r²SCAN gives Sr4RhTi3O12 (C2/m) an energy above the hull (EAH) of 3 meV/atom, an E_coh per atom of 6.09 eV/atom, a Fermi-level density of states of 0.27 per eV per atom, an unenhanced Sommerfeld coefficient γ of 13.0 mJ/(mol K²) and a ρ of 5.49 g/cm³.
r²SCAN gives CaAl4O7 (#15) a phonon contribution to the entropy (T = 50 K) of 6 J/(mol K), a phonon contribution to the entropy (T = 100 K) of 30 J/(mol K), a phonon contribution to the entropy (T = 200 K) of 101 J/(mol K), a phonon contribution to the entropy (T = 298 K) of 170 J/(mol K), a phonon contribution to the entropy (T = 600 K) of 336 J/(mol K) and a phonon contribution to the entropy (T = 1000 K) of 476 J/(mol K). Measurements on it find a standard entropy of 178 J/(mol K) (298 K).
r²SCAN+rVV10 predicts that amorphous 43ZnO·40SnO2·17HfO2 (remark: a learned potential made the glass) has a vibrational entropy S_vib at room temperature of 2.57 k_B per atom and a zero-point energy (ZPE) of 64.2 meV/atom.
r²SCAN+U predicts that Ca2NiNbO6 (#11) has an energy above the hull (EAH) of 44 meV/atom, a Fermi-level density of states of 0.17 per eV per atom, an unenhanced Sommerfeld coefficient γ of 4.0 mJ/(mol K²) and a ρ of 4.76 g/cm³.
r²SCAN predicts that Li4Ca3Si2N6 (#12) has a phonon contribution to the entropy (T = 50 K) of 9 J/(mol K), a phonon contribution to the entropy (T = 100 K) of 42 J/(mol K), a phonon contribution to the entropy (T = 200 K) of 135 J/(mol K), a phonon contribution to the entropy (T = 298 K) of 225 J/(mol K), a phonon contribution to the entropy (T = 600 K) of 438 J/(mol K) and a phonon contribution to the entropy (T = 1000 K) of 616 J/(mol K).
r²SCAN gives Ti3AlC4 (#221) a phonon contribution to the entropy (T = 50 K) of 1.6 J/(mol K), a phonon contribution to the entropy (T = 100 K) of 13.6 J/(mol K), a phonon contribution to the entropy (T = 200 K) of 60.0 J/(mol K), a phonon contribution to the entropy (T = 298 K) of 108.8 J/(mol K), a phonon contribution to the entropy (T = 600 K) of 223.2 J/(mol K) and a phonon contribution to the entropy (T = 1000 K) of 319.2 J/(mol K).
r²SCAN gives La2RuCu2 (#12) an energy above the hull (EAH) of 65 meV/atom, an E_coh per atom of 4.54 eV/atom, a Fermi-level density of states of 0.73 per eV per atom, an unenhanced Sommerfeld coefficient γ of 8.60 mJ/(mol K²) and a ρ of 7.40 g/cm³.
r²SCAN predicts that Ti60Ca40 amorphous alloy (remark: a learned potential made the glass; the alloy has partly unmixed) has a vibrational entropy S_vib at room temperature of 4.29 k_B per atom and a zero-point energy (ZPE) of 29.2 meV/atom.
PBEsol+DMFT predicts that RuNi5Cu2 (#187) (at p = 10 GPa) (remark: doubtful: differences from other cells or methods may come from unequal k-meshes, smearings or other settings) has a coefficient of the T-linear term in the electronic heat capacity of 106.16 mJ/(mol K²).
r²SCAN predicts that Ca11Zn4In9 (Cmmm) has an energy above the hull (EAH) of 38 meV/atom, an E_coh per atom of 2.58 eV/atom, a Fermi-level density of states of 0.44 per eV per atom, an unenhanced Sommerfeld coefficient γ of 25.0 mJ/(mol K²) and a ρ of 4.57 g/cm³.
r²SCAN predicts that Mg3Pd12Sn (P4/mmm) has an energy above the hull (EAH) of 12 meV/atom, an E_coh per atom of 4.07 eV/atom, a Fermi-level density of states of 0.78 per eV per atom, an unenhanced Sommerfeld coefficient γ of 29.6 mJ/(mol K²), a ρ of 9.89 g/cm³ and a SOC-corrected formation energy of -0.462 eV/atom.
r²SCAN gives Sc6RuIr5 (Cmmm) an energy above the hull (EAH) of 0.0 meV/atom, an E_coh per atom of 6.57 eV/atom, a Fermi-level density of states of 0.22 per eV per atom, an unenhanced Sommerfeld coefficient γ of 6.1 mJ/(mol K²), a ρ of 11.18 g/cm³ and a SOC-corrected formation energy of -1.047 eV/atom.
PBEsol+DMFT gives CoNiCu3 (#107) a coefficient of the T-linear term in the electronic heat capacity of 50.05 mJ/(mol K²).
r²SCAN+rVV10 predicts that RbTl2U3Se8 (#8) has an energy above the hull (EAH) of 71 meV/atom, an E_coh per atom of 4.44 eV/atom, a Fermi-level density of states of 0.11 per eV per atom, an unenhanced Sommerfeld coefficient γ of 3.6 mJ/(mol K²), a ρ of 6.42 g/cm³ and a SOC-corrected formation energy of -1.210 eV/atom.
PBEsol+DMFT predicts that BaNi2Si2N (#139) has a coefficient of the T-linear term in the electronic heat capacity of 7.146 mJ/(mol K²).
r²SCAN predicts that Cu4AuZn3 (#51) has an energy above the hull (EAH) of 19 meV/atom, an E_coh per atom of 3.03 eV/atom, a Fermi-level density of states of 0.26 per eV per atom, an unenhanced Sommerfeld coefficient γ of 4.96 mJ/(mol K²), a ρ of 10.31 g/cm³ and a SOC-corrected formation energy of -0.110 eV/atom.